Computed values

SnTi2S5Se (Cm, no. 8) by r2SCAN+rVV10 => conventional cell volume (18 atoms) 385.4 Å³
VMo3 (Fm-3m, no. 225) by LAK => unit cell volume 250.9 Å³, number of formula units Z 4
SrYCuS3 (Cmcm, no. 63) by DFT (LDA) => unit cell volume (Z = 4) 486.1 Å³, volume per atom 20.26 Å³
Ge2W (I4/mmm, no. 139) by r2SCAN+rVV10 => volume of the unit cell (6 atoms) 89.73 Å³, volume per atom 14.96 Å³
CaSnO3 (Cmcm) by DFT (r2SCAN) => cell volume V (Z = 4) 245.2 Å³
TiHfCN (P4/mmm, no. 123) by DFT (PBE) => volume of the unit cell 44.22 Å³, number of formula units Z 1
MgInVCl6 (P312) by DFT (PBEsol) => unit-cell volume 230.5 Å³, number of formula units Z 1
ZrTa2Al4 (I4/mmm) by DFT (PBEsol) => volume of the unit cell (14 atoms) 241.6 Å³
La2Zn17 (R-3m) by DFT (PBEsol) => volume of the unit cell (hexagonal axes) 910.7 Å³, number of atoms in the cell 57
Cu4SnSiO8 (P2/m, no. 10) by MACE-MPA-0 (machine-learned potential) => unit cell volume 149.2 Å³, number of atoms in the cell 14, volume per atom 10.65 Å³
SnH4 (tin(IV) hydride) (C2/c, no. 15) by rVV10 (remark: doubtful: two programs disagree under rVV10) => volume of the conventional unit cell 289.0 Å³, number of atoms in the cell 20
Nb4Mo (I4/m) by OFR2 => unit-cell volume 171.5 Å³, number of formula units Z 2
KClF2 (P4/mmm, no. 123) by DFT (r2SCAN) => cell volume V 78.72 Å³, number of atoms in the cell 4, volume per atom 19.68 Å³
Rb2TcBr6 (Fm-3m, no. 225) by r2SCAN+rVV10 => cell volume V (36 atoms) 1127 Å³, volume per atom 31.30 Å³
BaSiF6 (barium fluosilicate) (Fm-3m, no. 225) by DFT (PBEsol) => volume of the unit cell (32 atoms) 620.6 Å³
RuAg (R-3m) by DFT (r2SCAN) => unit cell volume (hexagonal axes, 6 atoms) 91.17 Å³